Na2Te (Fm-3m), on the r2SCAN+rVV10 structure by G0W0 from HSE06 → computed minimum vertical gap between the valence and conduction bands 4.11 eV
monoclinic F6 Ga1 Rh1 (C2/m) by r2SCAN+rVV10 → computed minimum vertical gap between the valence and conduction bands 2.34 eV
orthorhombic As1 Eu1 Na3 Sb2 Sr2 (Amm2) by HSE06 → computed minimum vertical gap between the valence and conduction bands 1.46 eV
triclinic NaClO2·3H2O (P-1) by HSE06 → computed minimum vertical gap between the valence and conduction bands 4.97 eV, computed Eg (with SOC) 4.89 eV
triclinic C16H19BrN2O (P-1) by HSE06 → computed minimum vertical gap between the valence and conduction bands 4.28 eV, computed Eg (with SOC) 4.22 eV
tetragonal F2 Zn1 (P4_2/nmc) by r2SCAN → computed minimum vertical gap between the valence and conduction bands 4.89 eV; vs measured: F2 Zn1 (P42/mnm): band gap = 7.0 eV
Na2CrF4 (P21/c) by r2SCANh → computed minimum vertical gap between the valence and conduction bands 3.30 eV, density ρ 3.29 g/cm^3, formation energy ΔEcp relative to the most competing phases 54 meV atom⁻¹
trigonal Al1 Ca1 Ir1 O6 (P-31c) by HSE06 → computed minimum vertical gap between the valence and conduction bands 0.63 eV
Ba2Ag2NpS5 (C2/m) by r2SCAN+rVV10 → computed minimum vertical gap between the valence and conduction bands 1.07 eV
monoclinic Li5 O4 Rh1 (P2/m) by HSE06 → computed minimum vertical gap between the valence and conduction bands 3.34 eV, computed Eg (with SOC) 3.34 eV
monoclinic Br6 Pa1 Pd1 (C2/m) by HSE06 → computed minimum vertical gap between the valence and conduction bands 1.94 eV
monoclinic Ba2 Sb4 Sr3 (P2_1/c) by HSE06 → computed minimum vertical gap between the valence and conduction bands 0.89 eV, computed Eg (with SOC) 0.74 eV, computed min. direct gap (incl. SOC) 0.85 eV
tetragonal Cs2 F5 O1 Rb1 V1 (I4mm) by HSE06 → computed minimum vertical gap between the valence and conduction bands 4.16 eV
Ba2PuO3 (Cmc21) by r2SCAN → computed minimum vertical gap between the valence and conduction bands 0.50 eV, computed Eg (with SOC) 0.39 eV
Cs3Ac2NpS6 (C2/m) by HSE06 → computed minimum vertical gap between the valence and conduction bands 2.17 eV
Hg2Cd3SeS4 (I-4m2) by GW (G0W0 from r2SCAN) → computed minimum vertical gap between the valence and conduction bands 1.08 eV, quasiparticle weight at the valence band maximum 0.72, quasiparticle residue at the bottom of the conduction band 0.76, computed Eg (with SOC) 1.04 eV, computed min. direct gap (incl. SOC) 1.04 eV
Cs2I4O11 (P21/c) by r2SCAN → computed minimum vertical gap between the valence and conduction bands 3.59 eV, computed Eg (with SOC) 3.43 eV
triclinic C8H20N2O4 (P-1) by HSE06 → computed minimum vertical gap between the valence and conduction bands 5.49 eV, computed Eg (with SOC) 5.48 eV
Cu2MgIn2S5 (C2221) by HSE06 → computed minimum vertical gap between the valence and conduction bands 1.58 eV, computed Eg (with SOC) 1.57 eV
tetragonal Cd1 F10 Hg4 (I4/m) by HSE06 → computed minimum vertical gap between the valence and conduction bands 3.20 eV, computed Eg (with SOC) 2.86 eV, computed min. direct gap (incl. SOC) 2.86 eV
tetragonal Be3 Mg1 O4 (I-42m) by HSE06 → computed minimum vertical gap between the valence and conduction bands 7.75 eV, density ρ 3.03 g/cm^3
Am(OH)3 (P63/m) by HSE06 → computed minimum vertical gap between the valence and conduction bands 3.33 eV
tetragonal Ca1 N2 (I4/mmm) by HSE06 → computed minimum vertical gap between the valence and conduction bands 1.59 eV
Ag2WSe4 (I-42m) by HSE06 → computed minimum vertical gap between the valence and conduction bands 2.01 eV, computed Eg (with SOC) 1.64 eV, computed min. direct gap (incl. SOC) 1.97 eV